MnFe$_2$Ni$_3$ (space group Pmmm, No. 47)
functional: MACE-MPA-0 (machine-learned potential)
unit cell volume: 69.12 Å³
number of formula units Z: 1

CaY$_4$AgAlBi (space group Fmmm, No. 69)
functional: DFT-r2SCAN
unit cell volume: 1777 Å³
number of atoms in the cell: 64

ScAgI$_4$ (space group P2/m, No. 10)
functional: PBE+D3(BJ)
unit cell volume: 204.2 Å³
number of atoms in the cell: 6

thiospinel zinc thiochromite
functional: DFT-r2SCAN
unit cell volume: 1001 Å³
number of formula units Z: 8

bismuth scandate (space group R3c, No. 161)
functional: r2SCAN+rVV10
unit cell volume (hexagonal axes, Z = 6): 406.5 Å³

ferrous titanate (space group P$\bar{1}$, No. 2)
functional: r2SCAN+U
unit cell volume (Z = 2): 106.5 Å³

Ir$_6$Zn$_3$ZrAl$_2$ (space group Immm, No. 71)
functional: N12
unit cell volume: 338.0 Å³
number of atoms in the cell: 24
volume per atom: 14.08 Å³

ThAl$_3$ (space group P6$_3$/mmc, No. 194)
functional: DFT-r2SCAN
unit cell volume: 169.5 Å³
number of formula units Z: 2

Li$_4$Bi$_4$SeS$_3$ (space group Cm, No. 8)
functional: SOGGA
unit cell volume (24 atoms): 569.7 Å³

CaCu2SiSe3Te (space group Cm)
functional: PET-OMat-S (machine-learned potential)
unit cell volume (16 atoms): 395.1 Å³

PbGeCSi (space group R3m, No. 160)
functional: PET-OMat-S (machine-learned potential)
unit cell volume (hexagonal axes, Z = 3): 245.4 Å³

Ti$_5$Co$_3$ (space group P4/mmm, No. 123)
functional: DFT-r2SCAN
unit cell volume (8 atoms): 113.5 Å³

MgY2NiAg (space group Cmmm)
functional: DFT-PBE
unit cell volume: 450.1 Å³
number of formula units Z: 4

Ga$_2$TeS$_2$ (space group Cc, No. 9)
functional: r2SCAN+rVV10
unit cell volume: 484.2 Å³
number of formula units Z: 4
volume per atom: 24.21 Å³

Hf$_2$CoPtSi$_4$ (space group Pm, No. 6)
functional: DFT (LDA)
unit cell volume (8 atoms): 119.6 Å³

Pt3IrSi2 (space group Cm)
functional: r2SCAN+rVV10
unit cell volume (Z = 2): 179.9 Å³
volume per atom: 14.99 Å³

ThIr$_3$B$_2$ (space group P6/mmm, No. 191)
functional: DFT (LDA)
unit cell volume: 80.82 Å³
number of formula units Z: 1
volume per atom: 13.47 Å³

Li2CdGeS2Se2 (space group C2)
functional: DFT (LDA)
unit cell volume: 344.2 Å³
number of formula units Z: 2

TiSn$_2$ (space group I4/mmm, No. 139)
functional: r2SCAN+rVV10+SOC
unit cell volume (6 atoms): 124.4 Å³

Au$_4$SnSiBi$_4$ (space group Pm, No. 6)
functional: PET-MAD-S 1.6 (machine-learned potential)
unit cell volume: 257.5 Å³
number of atoms in the cell: 10

TaCo$_3$ (space group Pmmn, No. 59)
functional: PET-OMat-S (machine-learned potential)
unit cell volume: 97.00 Å³
number of atoms in the cell: 8

NaLiTiF$_6$ (space group P312, No. 149)
functional: mBEEF
unit cell volume: 102.4 Å³
number of atoms in the cell: 9

W2MoSi6 (space group C222)
functional: DFT-PBEsol
unit cell volume: 239.9 Å³
number of formula units Z: 2
volume per atom: 13.33 Å³

RuO(PO$_4$) (space group C2/c, No. 15)
functional: DFT-r2SCAN
unit cell volume (Z = 4): 326.2 Å³

Ca$_{16}$HgSn$_{15}$O$_{48}$ (space group R3, No. 146)
functional: B3LYP
unit cell volume (hexagonal axes, Z = 3): 3302 Å³
volume per atom: 13.76 Å³

mercuric telluride (space group F$\bar{4}$3m, No. 216)
functional: DFT-r2SCAN
unit cell volume (Z = 4): 284.6 Å³
volume per atom: 35.57 Å³

caesium oxide (space group Pa$\bar{3}$, No. 205)
functional: DFT-PBE
unit cell volume (12 atoms): 394.6 Å³

ZrSnS$_2$Te$_2$ (space group P$\bar{3}$m1, No. 164)
functional: DFT (LDA)
unit cell volume (6 atoms): 145.8 Å³

CaHgO$_2$ (space group P6$_3$/mmc, No. 194)
functional: PET-OMAD-S (machine-learned potential)
unit cell volume (Z = 2): 135.7 Å³

BaIn$_2$P$_2$ (space group P2$_1$/m, No. 11)
functional: r2SCAN+rVV10
unit cell volume: 544.4 Å³
number of atoms in the cell: 20

TcCoB (space group Pnma)
functional: DFT-r2SCAN
unit cell volume (12 atoms): 116.9 Å³

SrLaTa$_2$O$_3$N$_3$ (space group P1, No. 1)
functional: DFT-r2SCAN
unit cell volume (20 atoms): 264.6 Å³